First-principles data

## CrP2O7 (P2_1/c, monoclinic)
r2SCAN+U results
field gradient Vzz (Cr): -7.26 ×10²¹ V/m²
field gradient's asymmetry (Cr): 0.09
quadrupole coupling size (Cr): 26.3 MHz
highest NQR line (Cr): 13.2 MHz

## C2H6TeI2 (C2/c, monoclinic)
r2SCAN+rVV10 results
field gradient Vzz (C): 2.67 ×10²¹ V/m²
field gradient's asymmetry (C): 0.02
field gradient Vzz (Te): -44.1 ×10²¹ V/m²
field gradient's asymmetry (Te): 0.85
field gradient Vzz (I): 61.2 ×10²¹ V/m²
field gradient's asymmetry (I): 0.15

## CsNaNpTe3 (P21/m)
r2SCAN+rVV10 results
field gradient Vzz (Cs): -2.83 ×10²¹ V/m²
field gradient's asymmetry (Cs): 0.51
quadrupole coupling size (Cs): 0.234 MHz
highest NQR line (Cs): 0.049 MHz
field gradient Vzz (Na): 0.14 ×10²¹ V/m²
field gradient's asymmetry (Na): 0.76

## Li4MnNp3Se8 (R-3m, rhombohedral)
r2SCAN meta-GGA results
field gradient Vzz (Mn): 0.13 ×10²¹ V/m²
field gradient's asymmetry (Mn): 0.00
quadrupole coupling size (Mn): 1.02 MHz
highest NQR line (Mn): 0.305 MHz

## TiSn2O4 (P4_2/mbc, tetragonal)
r2SCAN meta-GGA results
field gradient Vzz (Ti): 1.87 ×10²¹ V/m²
field gradient's asymmetry (Ti): 0.42
quadrupole coupling size (Ti): 11.2 MHz
highest NQR line (Ti): 2.35 MHz
field gradient Vzz (Sn): -23.3 ×10²¹ V/m²
field gradient's asymmetry (Sn): 0.37

## FeNF2 (C2/m, monoclinic)
r2SCAN+U+rVV10 results
field gradient Vzz (Fe): 15.7 ×10²¹ V/m²
field gradient's asymmetry (Fe): 0.35
field gradient Vzz (N): -11.5 ×10²¹ V/m²
field gradient's asymmetry (N): 0.01
quadrupole coupling size (N): 5.67 MHz
highest NQR line (N): 4.26 MHz

## Zr4C2Sb (Cmcm, orthorhombic)
r2SCAN meta-GGA results
field gradient Vzz (C): -0.63 ×10²¹ V/m²
field gradient's asymmetry (C): 0.21
field gradient Vzz (Sb): -9.37 ×10²¹ V/m²
field gradient's asymmetry (Sb): 0.44
quadrupole coupling size (Sb): 123 MHz
highest NQR line (Sb): 35.7 MHz

## Na2PbNpBr8 (P2/m, monoclinic)
r2SCAN+U results
field gradient Vzz (Na): 0.68 ×10²¹ V/m²
field gradient's asymmetry (Na): 0.09
quadrupole coupling size (Na): 1.71 MHz
highest NQR line (Na): 0.854 MHz
field gradient Vzz (Pb): -33.2 ×10²¹ V/m²
field gradient's asymmetry (Pb): 0.24

## Ca3Mg4Ga4 (Immm, orthorhombic)
r2SCAN meta-GGA results
field gradient Vzz (Mg): -0.56 ×10²¹ V/m²
field gradient's asymmetry (Mg): 0.40
quadrupole coupling size (Mg): 2.70 MHz
highest NQR line (Mg): 0.786 MHz

## FeCrV4O12 (C2, monoclinic)
r2SCAN+U results
field gradient Vzz (Fe): -5.97 ×10²¹ V/m²
field gradient's asymmetry (Fe): 0.75
field gradient Vzz (Cr): 2.38 ×10²¹ V/m²
field gradient's asymmetry (Cr): 0.01
quadrupole coupling size (Cr): 8.64 MHz
highest NQR line (Cr): 4.32 MHz

## CaY3Pd12 (P4/mmm)
r2SCAN meta-GGA results
field gradient Vzz (Ca): 0.11 ×10²¹ V/m²
field gradient's asymmetry (Ca): 0.00
quadrupole coupling size (Ca): 0.112 MHz
highest NQR line (Ca): 0.024 MHz

## Y4TeSe2S (P2/m, monoclinic)
r2SCAN meta-GGA results
field gradient Vzz (Te): 3.76 ×10²¹ V/m²
field gradient's asymmetry (Te): 0.10
field gradient Vzz (S): -0.68 ×10²¹ V/m²
field gradient's asymmetry (S): 0.36
quadrupole coupling size (S): 1.13 MHz
highest NQR line (S): 0.579 MHz

## Sc2Mg3Ag (Pmm2, orthorhombic)
r2SCAN meta-GGA results
field gradient Vzz (Ag): 6.61 ×10²¹ V/m²
field gradient's asymmetry (Ag): 0.40

## YPt9Sn2 (P4/mmm, tetragonal)
r2SCAN meta-GGA results
field gradient Vzz (Y): 0.67 ×10²¹ V/m²
field gradient's asymmetry (Y): 0.00
field gradient Vzz (Sn): -0.48 ×10²¹ V/m²
field gradient's asymmetry (Sn): 0.00

## SrLaNiRuO6 (Pc)
r2SCAN+U results
field gradient Vzz (Sr): -3.92 ×10²¹ V/m²
field gradient's asymmetry (Sr): 0.73
quadrupole coupling size (Sr): 28.9 MHz
highest NQR line (Sr): 4.61 MHz
field gradient Vzz (La): -9.95 ×10²¹ V/m²
field gradient's asymmetry (La): 0.76

## CaLaCuTeSe2 (Cmcm, orthorhombic)
r2SCAN+rVV10 results
field gradient Vzz (Te): -13.6 ×10²¹ V/m²
field gradient's asymmetry (Te): 0.24
field gradient Vzz (Se): 10.3 ×10²¹ V/m²
field gradient's asymmetry (Se): 0.12

## Ca5Pb3 (P6_3/mcm, hexagonal)
r2SCAN meta-GGA results
field gradient Vzz (Pb): 44.8 ×10²¹ V/m²
field gradient's asymmetry (Pb): 0.64

## InAlF4 (C2/m, monoclinic)
r2SCAN+rVV10 results
field gradient Vzz (In): 5.88 ×10²¹ V/m²
field gradient's asymmetry (In): 0.88
quadrupole coupling size (In): 110 MHz
highest NQR line (In): 17.1 MHz
field gradient Vzz (Al): -1.82 ×10²¹ V/m²
field gradient's asymmetry (Al): 0.97

## SrI2-type CaCl2
r2SCAN meta-GGA results
field gradient Vzz (Ca): 0.74 ×10²¹ V/m²
field gradient's asymmetry (Ca): 0.24
quadrupole coupling size (Ca): 0.732 MHz
highest NQR line (Ca): 0.156 MHz

## SrCaAg2I6 (R-3, rhombohedral)
r2SCAN+rVV10 results
field gradient Vzz (Ca): 0.107 ×10²¹ V/m²
field gradient's asymmetry (Ca): 0.00
quadrupole coupling size (Ca): 0.106 MHz
highest NQR line (Ca): 0.023 MHz
field gradient Vzz (I): -21.6 ×10²¹ V/m²
field gradient's asymmetry (I): 0.78

## TiCu2Ga3 (Cmmm, orthorhombic)
r2SCAN meta-GGA results
field gradient Vzz (Ti): -0.45 ×10²¹ V/m²
field gradient's asymmetry (Ti): 0.38
quadrupole coupling size (Ti): 2.68 MHz
highest NQR line (Ti): 0.566 MHz
field gradient Vzz (Cu): 1.73 ×10²¹ V/m²
field gradient's asymmetry (Cu): 0.10

## TlCrGeS3 (P2_1/m, monoclinic)
r2SCAN meta-GGA results
field gradient Vzz (Tl): -14.0 ×10²¹ V/m²
field gradient's asymmetry (Tl): 0.42
field gradient Vzz (Cr): 0.93 ×10²¹ V/m²
field gradient's asymmetry (Cr): 0.38
quadrupole coupling size (Cr): 3.39 MHz
highest NQR line (Cr): 1.73 MHz

## Rb2NaBiCl6 (P2_1/c, monoclinic)
r2SCAN+rVV10 results
field gradient Vzz (Rb): -1.35 ×10²¹ V/m²
field gradient's asymmetry (Rb): 0.88
quadrupole coupling size (Rb): 4.36 MHz
highest NQR line (Rb): 2.45 MHz
field gradient Vzz (Na): -0.119 ×10²¹ V/m²
field gradient's asymmetry (Na): 0.91

## MnRh2IrO8 (Cmmm, orthorhombic)
r2SCAN+U results
field gradient Vzz (Mn): -4.76 ×10²¹ V/m²
quadrupole coupling size (Mn): 38.0 MHz
highest NQR line (Mn): 10.6 MHz
field gradient Vzz (Rh): -5.50 ×10²¹ V/m²

## TlGaUBr6 (P-31c, trigonal)
r2SCAN+U results
field gradient Vzz (Br): -9.40 ×10²¹ V/m²
field gradient's asymmetry (Br): 0.68
quadrupole coupling size (Br): 70.2 MHz
highest NQR line (Br): 37.7 MHz

## La2OS2 (Ibam)
r2SCAN meta-GGA results
field gradient Vzz (La): -17.0 ×10²¹ V/m²
field gradient's asymmetry (La): 0.95
quadrupole coupling size (La): 84.8 MHz
highest NQR line (La): 16.4 MHz
field gradient Vzz (O): 0.20 ×10²¹ V/m²
field gradient's asymmetry (O): 0.03

## Sc3CuSn3 (C2/m)
r2SCAN meta-GGA results
field gradient Vzz (Cu): 1.21 ×10²¹ V/m²
field gradient's asymmetry (Cu): 0.40
quadrupole coupling size (Cu): 6.45 MHz
highest NQR line (Cu): 3.31 MHz

## Mo2SeS3 (P-6m2, hexagonal)
r2SCAN+rVV10 results
field gradient Vzz (Se): -9.65 ×10²¹ V/m²
field gradient's asymmetry (Se): 0.00

## KPbAsCl6 (P312, trigonal)
r2SCAN+rVV10 results
field gradient Vzz (K): -0.054 ×10²¹ V/m²
field gradient's asymmetry (K): 0.00
quadrupole coupling size (K): 0.079 MHz
highest NQR line (K): 0.040 MHz
field gradient Vzz (Pb): 7.67 ×10²¹ V/m²
field gradient's asymmetry (Pb): 0.00

## Li2BeBr4 (I-42m, tetragonal)
r2SCAN+rVV10 results
field gradient Vzz (Li): 0.008 ×10²¹ V/m²
field gradient's asymmetry (Li): 0.00
quadrupole coupling size (Li): 0.0074 MHz
highest NQR line (Li): 0.0037 MHz
field gradient Vzz (Be): 0.024 ×10²¹ V/m²
field gradient's asymmetry (Be): 0.00

## Rb2Cd(CO3)2 (R-3m, rhombohedral)
r2SCAN meta-GGA results
field gradient Vzz (C): 2.95 ×10²¹ V/m²
field gradient's asymmetry (C): 0.00
field gradient Vzz (O): -13.7 ×10²¹ V/m²
field gradient's asymmetry (O): 0.92
quadrupole coupling size (O): 8.51 MHz
highest NQR line (O): 2.28 MHz

## ScPuS3 (Pnma, orthorhombic)
r2SCAN meta-GGA results
field gradient Vzz (Sc): 1.38 ×10²¹ V/m²
field gradient's asymmetry (Sc): 0.67
quadrupole coupling size (Sc): 7.34 MHz
highest NQR line (Sc): 1.50 MHz